Computed values

compound; space group; case; method; volume [Å3/atom]
Cu2GeSiSr2; P4mm; -; r²SCAN; 22.1
Ga2NiPt2Ti; Amm2; -; GGA-PBEsol; 14.0
Br2Cl5K3Mn2; I4/mmm; -; r²SCAN+U+rVV10; 27.2
MgBe3Se4; P-43m; -3% biaxial strain in the (001) plane; r²SCAN; 18.8
CaGe2Se4Sr; P2/m; (001) biaxial strain, ε = +2.4%; r²SCAN+rVV10; 26.0
Al3FeTi2; P63/mmc; -; GGA-PBEsol; 14.5
FrLaS2; P63/mmc; -; SCAN+rVV10; 33.0
Ge2SbSe2; R3m; -; HSE06+D3; 24.8